{"formula": "lutetium oxyselenide (Lu2O2Se)", "sg": "P63/mmc", "case": "temperature: 300", "xc": "r²SCAN+rVV10", "lattice thermal conductivity along the most conductive direction at 300 K (BTE, r2SCAN) [W/(m·K)]": 17.61, "average lattice thermal conductivity κL at 300 K without isotope scattering (Boltzmann transport equation, r2SCAN) [W/(m·K)]": 15.72, "r2SCAN BTE 4ph share of heat-carrying phonon scattering at T = 300 K [%]": 4.5, "Λ at κ_cum/κL = 0.5 (r2SCAN phonon BTE, 300 K) [nm]": 45.4, "lattice contribution to the thermal conductivity along a at 300 K (Boltzmann transport, r2SCAN functional) [W/(m·K)]": 17.61, "κ_lat,b (300 K, BTE, r2SCAN) [W/(m·K)]": 17.61}
{"formula": "Ag1 Sr4 Zn1", "sg": "P4/mmm", "xc": "r2SCAN meta-GGA", "nearest-neighbour bond length d(Sr–Zn) [Å]": 3.37, "nearest-neighbour bond length d(Sr–Ag) [Å]": 3.38}
{"formula": "Fm-3m HfC(100) on P213 RuSi(100)", "xc": "r²SCAN+rVV10", "remark": "this method failed a lab check: work of separation", "interfacial work of separation [J m⁻²]": 3.59}
{"formula": "Cu2 Hg1 S2 Sn1 Te2", "sg": "Fmm2", "xc": "r²SCAN+rVV10", "E_form [eV/atom]": -0.23}
{"formula": "Ag1 La5", "sg": "P4/mmm", "xc": "r2SCAN meta-GGA", "unscreened intraband plasma energy [eV]": 2.88, "smallest principal value of unscreened ħω_p [eV]": 2.19, "ħω of the lowest plasmon [eV]": 9.31, "−Re(ε)/Im(ε) at a wavelength of 633 nm": 0.37, "solar absorptance of an opaque sample [%]": 36, "daylight transmittance of a 10 nm film [%]": 22}
{"formula": "Cl6 Sn2 V1", "sg": "P21/c", "xc": "r²SCAN+U+rVV10", "antiferromagnetic ordering temperature [K]": 1.1, "T_MFA [K]": 1.5, "TCW [K]": -0.91, "energy span of the magnon dispersion [meV]": 0.35, "maximum magnon velocity [km s⁻¹]": 0.17, "slowest magnon speed [km s⁻¹]": 0.08}
{"formula": "η-TiNi3", "sg": "P63/mmc", "xc": "r2SCAN meta-GGA", "a-axis plasma energy [eV]": 1.8, "plasma frequency ωp along c [eV]": 2.2}
{"formula": "β′-molybdenum trioxide", "xc": "r2SCAN meta-GGA", "second-order elastic constant C44 [GPa]": 36.3, "second-order elastic constant C55 [GPa]": 47.6, "second-order elastic constant C66 [GPa]": 58.4, "second-order elastic constant C15 [GPa]": 11.5, "second-order elastic constant C25 [GPa]": 18.2, "second-order elastic constant C35 [GPa]": 10.8}
{"formula": "Ag0.75Hf0.25", "sg": "P63/mmc", "case": "random alloy", "xc": "r2SCAN meta-GGA", "alloy mixing energy E_mix [meV atom⁻¹]": 86.0, "alloy interaction parameter [eV per shared site]": 0.459, "mass per unit volume [g/cm^3]": 11.38, "excess volume relative to Vegard's law [%]": -1.0}
{"formula": "C12H30O24Sm2", "sg": "P-1", "xc": "r²SCAN+rVV10", "second-order elastic constant C44 [GPa]": 10.0, "second-order elastic constant C55 [GPa]": 13.4, "second-order elastic constant C66 [GPa]": 9.2, "second-order elastic constant C14 [GPa]": -2.6, "second-order elastic constant C15 [GPa]": -6.1, "second-order elastic constant C16 [GPa]": 6.5}
{"formula": "In1 Mn2 O6 Pa1", "sg": "R3", "xc": "r²SCAN+U", "average QTAIM charge of Mn [e]": 1.51, "average QTAIM charge of In [e]": 1.99, "average QTAIM charge of Pa [e]": 2.93, "average QTAIM charge of O [e]": -1.32}
{"formula": "Au2 Ga1 In1 Te4", "sg": "Pccm", "xc": "r2SCAN meta-GGA", "mass per unit volume [g/cm^3]": 7.06, "energy above the lowest-energy combination of other phases [meV atom⁻¹]": 10, "cohesive energy of the solid [eV/atom]": 2.95}
{"formula": "rhombohedral boron carbide", "case": "Si at the C position (Si_C), Wyck. 3a, frac. coords. 0 0 0", "xc": "DD-RSH-CAM", "(+/2+) CTL above the VBM [eV]": 0.06, "(+/2+) CTL below the CBM [eV]": 2.61, "(0/+) CTL above the VBM [eV]": 0.75, "(0/+) CTL below the CBM [eV]": 1.91}
{"formula": "YNi2 (110) (Fd-3m) on top of GaAs (110) (F-43m)", "xc": "r²SCAN+rVV10 with HSE06 band edges", "remark": "this method failed a lab check: a barrier's change between two metals on one substrate", "n-SBH [eV]": 0.86, "p-SBH [eV]": 0.45}
{"formula": "Eu2MgMoO6", "sg": "C2/m", "xc": "r2SCAN meta-GGA", "volume [Å^3/atom]": 12.1}
{"formula": "O4 S3 Y4", "sg": "Amm2", "case": "at T = 300 K", "xc": "r2SCAN meta-GGA", "phonon frequency below which 50% of the heat is carried for a grain size of 100 nm [1/cm]": 96, "phonon frequency below which 90% of the heat is carried for a grain size of 100 nm [1/cm]": 372}